r2SCAN meta-GGA predicts that CsMnTc2O8 in C2/m has a Js of 0.21 T and a spin polarisation at the Fermi level of -100 %.